With r2SCAN+rVV10, we obtain for ZnBeO2 (I-42d) a vertical energy gap from the conduction band edge to the next band up of 2.92 eV, a minimum energy spacing between the highest and second-highest valence bands near the band edge of 0.14 eV, a hole effective mass in the lightest direction of 1.49 m₀, a mh* along the heaviest direction of 2.24 m₀, a splitting between the spin-up and spin-down valence band maxima of 0.00 eV and a splitting between the top two valence bands at the VBM of 0.21 eV.